Computed values

YGa6–AlSb(001) interface by r2SCAN with HSE06 band edges (remark: this method failed its lab check) => Schottky barrier Φn 0.72 eV, Schottky barrier Φp 0.85 eV
Y5AuIn4 [P4/mmm] by DFT-r2SCAN => modulus of rigidity 27.9 GPa, Young's modulus of elasticity 73.5 GPa, Poisson ratio 0.32, calculated density 7.07 g/cm^3, bulk modulus 66.2 GPa, universal anisotropy factor AU 2.0
Ge3P4 [P-43m] by r2SCAN+SOC => SOC-induced valence-band spin splitting 4 meV, spin splitting of the conduction band 0.00 meV
(001) SrCaCrF7 surface [Pnma], outermost layer Ca, subsurface 2 F, from the bulk band edges by r2SCAN+U => surface ionization energy 5.3 eV
HgCd3Te4 [P-43m], Gd-on-Hg substitution by DFT-HSE06 (remark: further charges may be stable; 4f levels left out) => (0/+) charge transition level above the VBM 1.12 eV, (0/+) charge transition level below the CBM 0.00 eV
ZrAgGe2 [P4/nmm] by DFT-PBEsol => elastic tensor component C33 174.1 GPa, elastic tensor component C44 74.30 GPa, isotropic Poisson ratio (VRH) 0.263, speed of sound (longitudinal, polycrystalline) 5.118 km/s, S-wave velocity of the polycrystalline material 2.901 km/s, Debye temperature from elastic constants 369.6 K
Rb3NaCo2Br8 [P-3m1] by r2SCAN+U+rVV10 => electric field gradient Vzz at Na -0.193 ×10²¹ V/m², electric field gradient asymmetry η at the sodium nucleus 0.01, magnitude of the Na quadrupole coupling constant 0.485 MHz, maximum sodium nuclear quadrupole resonance (NQR) frequency 0.243 MHz, electric field gradient Vzz at Co 0.80 ×10²¹ V/m², electric field gradient asymmetry η at the cobalt nucleus 0.02
C10H8N2O4 [C2/c] by r2SCAN+rVV10 => effective mass of electrons at an angle of 17° to the normal of the ab plane 8.9 mₑ, electron effective mass along the b axis 20 mₑ, electron mass 17° off the a-axis 30 mₑ